{"compound": "Fe3 Li1 Ni3 P3 Si1", "space_group": "No. 187", "method": "r2SCAN meta-GGA", "volume of the conventional unit cell [Å³]": 131.4, "number of formula units Z": 1}